First-principles data

[PBEsol] Hf2Mn3Fe (R-3m), +0.75% biaxial strain in the (10-10) plane: magnetic moment = 0.54 μB per atom